Simulation summary

Within the Hubbard-I limit (on PBEsol, with multiplets scaled as the lanthanides' are), URuB4 [Cmmm] is found to have a valence of the f ion in the Hubbard-I limit of 4 and a valence-band-to-f charge-transfer energy in the Hubbard-I approximation of 0.7 eV. I substituting for S (next to 3 Mo) in W3MoS2Se6 [P3m1] (1 in 6) was studied in DFT (LDA) (remark: doubtful), where its net spin magnetization integrated over the cell equals 0.254 Bohr magnetons and its maximum local spin moment equals 0.050 Bohr magnetons. Li2ZrBr4Cl2 [C2/m] was studied in hybrid DFT (HSE06), where its calculated minimum direct energy gap equals 3.96 eV. Within DFT (r2SCAN), Np3Co2Si4 [C2/m] is found to have a mean atomic volume of 17.9 Å3/atom. V3HfCN3 [P4mm] was studied in GFN1-xTB (tight binding), where its bulk modulus B equals 217 GPa. HfTaN2 [P-6m2] was studied in DFT (r2SCAN), where its heat of formation equals -1.52 eV/atom. Within a learned potential, on a structure that the potential relaxed and DFT didn't, Cd2SbCl [I-42d] is found to have an equilibrium volume V0 from ML force field relaxation only (no DFT relaxation) of 31.51 Å3/atom, a formation energy from a machine-learning potential on its own relaxed structure without DFT relaxation of -0.438 eV/atom and a ML-potential decomposition energy (negative if stable, structure relaxed by the potential and not by DFT) of 106 meV per atom. Within DFT (r2SCAN), tetracobalt nitride [P-3m1] is found to have a theoretical density of 8.44 g/cc, an energy above the convex hull of competing phases of 221 meV per atom, a cohesive energy of 4.53 eV/atom and a total density of states (TDOS) at EF of 0.49 per eV per atom.